Calculated properties

EuCa2Ga4 (Immm) | DFT-PBEsol | volume of the conventional unit cell: 327.2 Å³ | number of atoms in the cell: 14 | volume per atom: 23.37 Å³
Ta2O5 (C2/m) | PET-OMAD-S+D3(BJ) (machine-learned potential) | volume of the conventional unit cell: 191.2 Å³ | number of formula units Z: 2